DFT results

Compound & Symmetry & System & Method & Remark & Result \\
\hline
low quartz (SiO2) & - & defect pair of interstitial O and interstitial O & r2SCAN meta-GGA & - & donor level (+1/0) above E_v 0.35 eV; acceptor level (0/-1) above E_v 3.39 eV; double acceptor level (-1/-2) above E_v 4.33 eV \\
C30H34O2 & No. 2 & - & r2SCAN+rVV10 & - & CBM effective mass 15.00 m_0 \\
BaTaVO6 & No. 143 & n-type carriers & HSE06 + SOC & The electrons are so heavy that they may hop rather than move in bands, which the calculation assumes & peak relaxation-time-normalized power factor at 300 K 8.6 ×10¹⁰ W/(m K² s); peak relaxation-time-normalized power factor at 600 K 8.1 ×10¹⁰ W/(m K² s); peak relaxation-time-normalized power factor at 900 K 7.1 ×10¹⁰ W/(m K² s) \\
Ga2AlAs3 & Cmc21 & - & PET-OMAD-S+D3(BJ) (machine-learned potential) & - & transverse acoustic velocity v_T in polycrystalline form 2.696 km s⁻¹; θ_D from elastic constants 318.5 K \\